r2SCAN predicts that tetragonal CuHg2InSe4 [I-4] has a volume of the unit cell of 431.1 Å³ and a number of formula units Z of 2.